First-principles data

When KPaV2O8 [P-3m1] is calculated with r2SCAN+SOC, the VB spin splitting is 0.00 meV, the valence-band spin-splitting strength α_v is 0.00 eV Å, the spin splitting of the conduction band is 0.00 meV and the SOC-induced spin-splitting parameter α (conduction band) is 0.00 eV Å. When C19H24N4O3 [P1] is calculated with r2SCAN+SOC, the VB spin splitting is 1 meV and the spin splitting of the conduction band is 0.00 meV.